Simulation summary

compound	symmetry	theory	remark	result
Hf4Zr2GaSb2	Amm2, No. 38	r2SCAN meta-GGA	-	volume of the conventional unit cell 384.8 Å³; number of atoms in the cell 18
Co3Ni9O16	P-4m2, No. 115	PBE+U	-	volume of the conventional unit cell 282.2 Å³; number of atoms in the cell 28
rock-salt AgCl	Fm-3m, No. 225	GGA-PBE	-	volume of the conventional unit cell (Z = 4) 177.6 Å³
CuIn3Bi3	Fmm2, No. 42	PET-OMAD-S (machine-learned potential)	doubtful: it relaxed to a cell whose proportions differ from the given one's by over 8%	volume of the conventional unit cell 710.8 Å³; number of formula units Z 4
Ag2ZnGeSe2S2	Pmn21, No. 31	r2SCAN meta-GGA	-	volume of the conventional unit cell 370.9 Å³; number of formula units Z 2
YTa63N64	Fm-3m, No. 225	GGA-PBEsol	-	volume of the conventional unit cell 5407 Å³; number of atoms in the cell 512
BaHfAg4	Pmma, No. 51	r2SCAN meta-GGA	-	volume of the conventional unit cell 585.8 Å³; number of formula units Z 4
AgAl	Pm, No. 6	EAM (force field)	-	volume of the conventional unit cell (8 atoms) 133.5 Å³
CaRh3Ge2	P6/mmm, No. 191	GGA-PBEsol	-	volume of the conventional unit cell 100.7 Å³; number of atoms in the cell 6
Sc2Ag2Cu2InSn	P-4m2, No. 115	r2SCAN+SOC	-	volume of the conventional unit cell (Z = 1) 141.8 Å³
Ca3Sc2O6	I4/mmm, No. 139	vdW-DF2	-	volume of the conventional unit cell 320.0 Å³; number of formula units Z 2
Cd3ZnS4	R-3m, No. 166	SCAN	-	volume of the conventional unit cell (hexagonal axes) 460.9 Å³; number of formula units Z 3